Simulation summary

According to r2SCAN with HSE06 band edges, a vacancy on the barium sublattice in monoclinic BaO2 (space group C2/c, no. 15) (atomic chemical potentials pinned by the products of host decomposition) (remark: further charges may be stable) has a formation energy with Fermi level in mid gap of -0.59 eV.
According to r2SCAN+rVV10 with HSE06 band edges, a lithium-on-beryllium substitution in orthorhombic ZnBeTe2 (space group Pmn21, no. 31) (at the chemical potential limit most favorable to the defect) has a formation energy with Fermi level in mid gap of -0.46 eV.
According to r2SCAN with HSE06 band edges, an oxygen-on-arsenic substitution in orthorhombic NaCdAs (space group Pnma, no. 62) (at the chemical potential limit most favorable to the defect) has a formation energy with Fermi level in mid gap of 1.43 eV.
According to r2SCAN with HSE06 band edges, a vacancy on the phosphorus sublattice in orthorhombic YPS (space group Pnma, no. 62) (at the chemical potential limit most favorable to the defect) has a formation energy with Fermi level in mid gap of 1.18 eV.
According to r2SCAN+rVV10 with HSE06 band edges, a vacancy on the sulfur sublattice in orthorhombic InAsS3 (space group Pnma, no. 62) (4c site at fractional coordinates (0.32, 0.25, 0.2), growth optimized for forming this defect) has a formation energy with Fermi level in mid gap of 0.46 eV.
At the r2SCAN+rVV10 with HSE06 band edges level, an arsenic-on-phosphorus substitution in monoclinic Sr5P8 (space group C2/m, no. 12) (Wyckoff position 4i (0.29, 0, 0.74), at the chemical potential limit that most favours the defect) shows a formation energy with Fermi level in mid gap of 0.03 eV.
According to r2SCAN with HSE06 band edges, C on As's site in BeAs2 (space group C2/c) (site 8f at 0.17 0.06 0.93, in the growth that favours it most) has a formation energy with Fermi level in mid gap of 2.19 eV.
At the r2SCAN+rVV10 with HSE06 band edges level, Al on Hf's site in 1T-HfS2 (space group P-3m1) (in the growth that favours it most) (remark: further charges may be stable) shows a formation energy with Fermi level in mid gap of 0.79 eV.
At the r2SCAN with HSE06 band edges level, an arsenic-on-selenium antisite defect in tetragonal CuGa2AsSe2 (space group I-4m2, no. 119) (at the chemical potential limit most favorable to the defect) (remark: further charges may be stable) shows a formation energy with Fermi level in mid gap of 0.57 eV.
At the r2SCAN with HSE06 band edges level, a germanium-on-phosphorus antisite defect in chalcopyrite MgGeP2 (at the chemical potential limit most favorable to the defect) shows a formation energy with Fermi level in mid gap of 1.53 eV.
At the r2SCAN with HSE06 band edges level, Sr on Ag's site in Ag4CdSi2S7 (space group Cc) (site 4a at 0 0.1 0, in the growth that favours it most) shows a formation energy with Fermi level in mid gap of 1.22 eV.
According to r2SCAN with HSE06 band edges, a chlorine-on-oxygen substitution in beta-K2CO3 (space group C2/c, no. 15) (Wyckoff position 8f (0.17, 0.4, 0.69), at the chemical potential limit most favorable to the defect) has a formation energy with Fermi level in mid gap of 3.15 eV.
At the r2SCAN with HSE06 band edges level, Li on Mg's site in MgZn2O3 (space group Imm2) (in the growth that favours it most) (remark: further charges may be stable) shows a formation energy with Fermi level in mid gap of 0.72 eV.
At the r2SCAN+rVV10 with HSE06 band edges level, Cu vacancy in CuAlBr4 (space group P-42c) (in equilibrium with the phases into which the crystal would decompose) (remark: further charges may be stable) shows a formation energy with Fermi level in mid gap of -0.50 eV.
At the r2SCAN with HSE06 band edges level, a silicon-on-arsenic substitution in monoclinic BaZn2(AsO4)2 (space group P21/c, no. 14) (4e site at (0.06, 0.09, 0.74), most favorable growth conditions for the defect) (remark: further charges may be stable) shows a formation energy with Fermi level in mid gap of 1.03 eV.
According to r2SCAN with HSE06 band edges, a nitrogen-on-sulfur substitution in tetragonal Cd3BeS4 (space group I-42m, no. 121) (at the chemical potential limit most favorable to the defect) has a formation energy with Fermi level in mid gap of 2.86 eV.
According to r2SCAN+rVV10 with HSE06 band edges, a rubidium interstitial in orthorhombic RbKS (space group Pnma, no. 62) (at the chemical potential limit most favorable to the defect) has a formation energy with Fermi level in mid gap of 0.78 eV.
At the r2SCAN+rVV10 with HSE06 band edges level, a vacancy on the selenium sublattice in tetragonal AgCd2InSe4 (space group I-42m, no. 121) (at the chemical potential limit most favorable to the defect) (remark: further charges may be stable) shows a formation energy with Fermi level in mid gap of 2.06 eV.
At the r2SCAN with HSE06 band edges level, Ga on Si's site in LiGaSi2O6 (space group C2/c) (in the growth that favours it most) (remark: The perfect crystal gains by a distortion that a defect or a carrier set off in another calculation, so it is probably unstable at 0 K, and these numbers are for the undistorted form) shows a formation energy with Fermi level in mid gap of 0.70 eV.
According to r2SCAN with HSE06 band edges, a vacancy on the gallium sublattice in β-Ga2Se3 (Wyckoff site 4a, (x, y, z) = (0, 0.09, 0), atomic chemical potentials minimizing the defect formation energy) has a formation energy with Fermi level in mid gap of 0.92 eV.
According to r2SCAN+rVV10 with HSE06 band edges, a carbon-on-phosphorus substitution in rhombohedral CdInPSe (space group R3m, no. 160) (at the chemical potential limit most favorable to the defect) has a formation energy with Fermi level in mid gap of 2.82 eV.
According to r2SCAN with HSE06 band edges, Zr on Y's site in orthorhombic Y2TiO5 (space group Pnma) (site 4c at 0.14 0.25 0.56, in the growth that favours it most) (remark: further charges may be stable) has a formation energy with Fermi level in mid gap of -1.07 eV.
At the r2SCAN with HSE06 band edges level, a vacancy on the oxygen sublattice in monoclinic La2O2(O2) (space group C2/m, no. 12) (4i, frac. coords. 0.15 0 0.86, atomic μ fixed by the host's decomposition phases) (remark: further charges may be stable) shows a formation energy with Fermi level in mid gap of -0.57 eV.
According to r2SCAN+rVV10 with HSE06 band edges, a lithium-on-magnesium substitution in monoclinic Cu2MgSiTe3S (space group Cm, no. 8) (at the chemical potential limit most favorable to the defect) has a formation energy with Fermi level in mid gap of -0.43 eV.